We ran DFT-r2SCAN on ZrTiIr2 (Cmcm) (remark: metallic, and in good metals electrons carry most of the heat) and found that its Pugh's ratio B/G is 3.23, its longitudinal speed of sound is 4.75 km s⁻¹, its transverse sound velocity is 2.22 km s⁻¹, its Debye velocity is 2.50 km s⁻¹, its Debye temperature TD is 292 K and its theoretical minimum κL is 0.78 W/m-K.
We ran DFT-r2SCAN on CaPt4Au8 (I4/mmm) (remark: metallic, and in good metals electrons carry most of the heat) and found that its Pugh's ratio B/G is 3.93, its longitudinal speed of sound is 3.18 km s⁻¹, its transverse sound velocity is 1.38 km s⁻¹, its Debye velocity is 1.56 km s⁻¹, its Debye temperature TD is 176 K and its theoretical minimum κL is 0.47 W/m-K.